First-principles data

Q: What does r2SCAN+rVV10, with independent particles give for monoclinic Pr3SnTe2 (space group C2/c, monoclinic)?
A: The film's extinction coefficient k at 248 nm is 1.95 and the film's refractive index n at 248 nm is 2.18.

Task: estimate the DFT-PBEsol result for Ga3Al2NSb4 (space group R3m).
Answer: density of states within about 0.2 eV of the Fermi level 0.142 states/eV per atom

Task: estimate the r2SCAN with HSE06 band edges result for a vacancy on the oxygen sublattice in trigonal BaO6Sb2 (space group P-31m, trigonal).
Answer: transition level above valence band (-1/-2) 4.68 eV and transition level below conduction band (-1/-2) 0.14 eV

Q: What does DFT-HSE06 give for rhombohedral Cl6DyIn2Na (space group R3, rhombohedral) (remark: 4f levels left out)?
A: The calculated least direct gap is 4.45 eV.

Q: What does r2SCAN shifted to the HSE06 gap give for CuScTeO6 (space group P42nm)?
A: The refractive index at long wavelengths is 2.43, the electronic permittivity is 5.89, the refractive index at 589 nm is 2.94, the birefringence at long wavelengths is 0.035, the birefringence at 589 nm is 0.150 and the onset of direct absorption at 1 per μm is 2.21 eV.

Q: What does DFT-r2SCAN give for rhombohedral Al4CuInS8 (space group R3m, rhombohedral)?
A: The static dielectric constant is 11.4.

Task: estimate the DFT-HSE06 result for orthorhombic CsI3Yb (space group Pnma, orthorhombic) (remark: 4f levels left out).
Answer: calculated smallest direct gap 5.193 eV

Q: What does r2SCAN+rVV10 give for tetragonal In2SbTe (space group P4/mmm, tetragonal)?
A: The resistivity times mean free path along worst axis is 18.3 ×10⁻¹⁶ Ω m².

Q: What does DFT-r2SCAN give for monoclinic GeO5Y2 (space group C2/c, monoclinic)?
A: The electron Frohlich coupling is 2.10, the electron polaron binding is 138 meV, the electron polaron mass is 0.72 m_e and the mean longitudinal polar phonon is 64 meV.

Q: What does r2SCAN+rVV10 give for rhombohedral EuSb2Zr (space group R-3m, rhombohedral)?
A: The states at Fermi level with spin-orbit coupling is 0.62 per eV per atom.

Task: estimate the DFT-r2SCAN result for tetragonal Pd9Sb2Te (space group P4/mmm, tetragonal).
Answer: interband ε2 (3 eV) 11 and interband ε2 (5 eV) 6.7

Task: estimate the DFT-r2SCAN result for rhombohedral CuGdO3 (space group R-3c, rhombohedral).
Answer: rms displacement along one axis at 298 K (Gd) 0.081 Å, rms displacement along one axis at 298 K (Cu) 0.057 Å and rms displacement along one axis at 298 K (O) 0.100 Å

Task: estimate the DFT-r2SCAN result for cubic CrTiW2 (space group F-43m, cubic).
Answer: formation energy 0.07 eV/atom

Q: What does r2SCAN+U give for monoclinic O9Ti4V2 (space group Cc, monoclinic)?
A: The rms displacement along one axis at 298 K (Ti) is 0.064 Å, the rms displacement along one axis at 298 K (V) is 0.062 Å and the rms displacement along one axis at 298 K (O) is 0.073 Å.

Task: estimate the HSE12 result for orthorhombic AsGa3Sb2 (space group F222, orthorhombic).
Answer: density of states within about 0.4 eV of the Fermi level 0.313 states/eV per atom

Task: estimate the r2SCAN+rVV10 result for trigonal Ag2Se2Sr (space group P-3m1, trigonal).
Answer: field gradient Vzz (Se) 2.36 ×10²¹ V/m² and field gradient's asymmetry (Se) 0.00

Q: What does r2SCAN+rVV10 give for TlSmS2 (space group R-3m)?
A: The nearest neighbours (Sm–S) is 2.81 Å and the nearest neighbours (Tl–S) is 3.22 Å.

Task: estimate the DFT-r2SCAN result for monoclinic Ag2Au7Cd (space group C2/m, monoclinic).
Answer: density of states within about 0.4 eV of the Fermi level 0.256 states/eV per atom and energy of mixing from Au7Ag3 and Au7Cd3 in the C2/m structure -7.454 meV/atom

Task: estimate the r2SCAN+rVV10 result for RbGeCl2F (space group P21/m).
Answer: distance to the next valence band 0.00 eV

Task: estimate the AM05 result for zinc-blende BP (+3% [110]/[001] shear strain).
Answer: energy relative to the unstrained cell 6.038 meV/atom and shear stress 5.477 GPa

Task: estimate the DFT-r2SCAN result for orthorhombic O5Sr3Zr (space group Pnma, orthorhombic).
Answer: volume 16.2 Å³/atom

Task: estimate the DFT-HSE06 result for monoclinic ordered Rb2KAs0.5P0.5 (space group C2/m, monoclinic).
Answer: energy of mixing from Rb2KAs and Rb2KP in the P63/mmc structure 0.752 meV/atom

Task: estimate the vdW-DF2 result for La4InTe2S (space group I4/mmm).
Answer: density of states within about 0.2 eV of the Fermi level 0.481 states/eV per atom

Q: What does DFT-r2SCAN give for monoclinic Co4Al13 (space group C2/m)?
A: The net magnetic moment is 0.00 μB/atom.